Crystal  Symmetry  Method  Density of states within about 0.2 eV of the Fermi level [states/eV per atom]
CaCu4In2Sn  R-3m  HSE03  0.355